Calculated properties

| Formula | Symmetry | Theory | Centroid of the occupied Se 4p PDOS (E_VBM = 0) [eV] |
|---|---|---|---|
| Bi2VSe4 | C2/m | r2SCAN+rVV10 | -3.46 |